Computed values

* Cs₂KLi₂I₅ (C2/m): r²SCAN cell volume V 1671 Å³, number of formula units Z 4, volume per atom 41.78 Å³